Task: estimate the r²SCAN result for orthorhombic BiVO4.
Answer: lattice vibrational entropy at 50 K 16.2 J/(mol K), lattice vibrational entropy at 100 K 45.0 J/(mol K), lattice vibrational entropy at 200 K 97.8 J/(mol K), lattice vibrational entropy at 298 K 139.8 J/(mol K), lattice vibrational entropy at 600 K 229.2 J/(mol K) and lattice vibrational entropy at 1000 K 301.2 J/(mol K)

Q: What does r²SCAN+U give for TaVO4 (P21/c)?
A: The lattice vibrational entropy at 50 K is 6.0 J/(mol K), the lattice vibrational entropy at 100 K is 23.4 J/(mol K), the lattice vibrational entropy at 200 K is 67.8 J/(mol K), the lattice vibrational entropy at 298 K is 107.4 J/(mol K), the lattice vibrational entropy at 600 K is 196.2 J/(mol K) and the lattice vibrational entropy at 1000 K is 268.8 J/(mol K).

Task: estimate the r²SCAN+rVV10 result for Cs3Ca2MgCl9 (P-3m1, trigonal).
Answer: lattice vibrational entropy at 50 K 110 J/(mol K), lattice vibrational entropy at 100 K 261 J/(mol K), lattice vibrational entropy at 200 K 474 J/(mol K), lattice vibrational entropy at 298 K 614 J/(mol K), lattice vibrational entropy at 600 K 868 J/(mol K) and lattice vibrational entropy at 1000 K 1058 J/(mol K)

Q: What does r²SCAN give for K2Pt(NO2)4Br2 (P21/c)?
A: The lattice vibrational entropy at 50 K is 63 J/(mol K), the lattice vibrational entropy at 100 K is 167 J/(mol K), the lattice vibrational entropy at 200 K is 328 J/(mol K), the lattice vibrational entropy at 298 K is 442 J/(mol K), the lattice vibrational entropy at 600 K is 677 J/(mol K) and the lattice vibrational entropy at 1000 K is 872 J/(mol K).

Q: What does r²SCAN give for Na3CoO2 (P42/mnm, tetragonal)?
A: The lattice vibrational entropy at 50 K is 14.4 J/(mol K), the lattice vibrational entropy at 100 K is 49.8 J/(mol K), the lattice vibrational entropy at 200 K is 115.8 J/(mol K), the lattice vibrational entropy at 298 K is 164.4 J/(mol K), the lattice vibrational entropy at 600 K is 260.4 J/(mol K) and the lattice vibrational entropy at 1000 K is 334.8 J/(mol K).

Task: estimate the r²SCAN+U result for CaNi(AsO4)(OH) (P212121).
Answer: lattice vibrational entropy at 50 K 7.2 J/(mol K), lattice vibrational entropy at 100 K 35.1 J/(mol K), lattice vibrational entropy at 200 K 98.1 J/(mol K), lattice vibrational entropy at 298 K 153.9 J/(mol K), lattice vibrational entropy at 600 K 277.2 J/(mol K) and lattice vibrational entropy at 1000 K 380.7 J/(mol K)

Task: estimate the r²SCAN result for full-Heusler Ni2MnAl.
Answer: lattice vibrational entropy at 50 K 4.8 J/(mol K), lattice vibrational entropy at 100 K 25.2 J/(mol K), lattice vibrational entropy at 200 K 70.4 J/(mol K), lattice vibrational entropy at 298 K 104.4 J/(mol K), lattice vibrational entropy at 600 K 170.4 J/(mol K) and lattice vibrational entropy at 1000 K 220.4 J/(mol K)

Q: What does r²SCAN+U give for Sr2FeRuO6 (C2/m)?
A: The lattice vibrational entropy at 50 K is 14 J/(mol K), the lattice vibrational entropy at 100 K is 57 J/(mol K), the lattice vibrational entropy at 200 K is 148 J/(mol K), the lattice vibrational entropy at 298 K is 223 J/(mol K), the lattice vibrational entropy at 600 K is 377 J/(mol K) and the lattice vibrational entropy at 1000 K is 500 J/(mol K).

Q: What does r²SCAN+rVV10 give for K3VS4 (Pnma, orthorhombic)?
A: The lattice vibrational entropy at 50 K is 38.4 J/(mol K), the lattice vibrational entropy at 100 K is 106.4 J/(mol K), the lattice vibrational entropy at 200 K is 208.8 J/(mol K), the lattice vibrational entropy at 298 K is 278.4 J/(mol K), the lattice vibrational entropy at 600 K is 411.2 J/(mol K) and the lattice vibrational entropy at 1000 K is 511.2 J/(mol K).

Task: estimate the r²SCAN result for BiMg2InO6 (R3).
Answer: lattice vibrational entropy at 50 K 9 J/(mol K), lattice vibrational entropy at 100 K 38 J/(mol K), lattice vibrational entropy at 200 K 112 J/(mol K), lattice vibrational entropy at 298 K 180 J/(mol K), lattice vibrational entropy at 600 K 331 J/(mol K) and lattice vibrational entropy at 1000 K 453 J/(mol K)

Task: estimate the r²SCAN+U result for 4H-BaMnO3.
Answer: lattice vibrational entropy at 50 K 7.0 J/(mol K), lattice vibrational entropy at 100 K 25.5 J/(mol K), lattice vibrational entropy at 200 K 66.5 J/(mol K), lattice vibrational entropy at 298 K 101.5 J/(mol K), lattice vibrational entropy at 600 K 178.0 J/(mol K) and lattice vibrational entropy at 1000 K 239.0 J/(mol K)

Q: What does r²SCAN give for LaOBr (P4/nmm, tetragonal)?
A: The lattice vibrational entropy at 50 K is 12.3 J/(mol K), the lattice vibrational entropy at 100 K is 36.0 J/(mol K), the lattice vibrational entropy at 200 K is 72.9 J/(mol K), the lattice vibrational entropy at 298 K is 98.7 J/(mol K), the lattice vibrational entropy at 600 K is 147.9 J/(mol K) and the lattice vibrational entropy at 1000 K is 185.7 J/(mol K).